| Formula | Symmetry | Method | Magnetic moment [μ_B/atom] |
|---|---|---|---|
| CsNaHfF6 | F-43m | r2SCAN+rVV10 | 0.00 |
| Ag4SO4 | #216 | r2SCAN+D4 | 0.00 |